Computed values

Task: estimate the r²SCAN result for CuLa5Pb3 [P63/mcm, #193].
Answer: site moments (Cu) 0.05 μB and site moments (Pb) -0.05 μB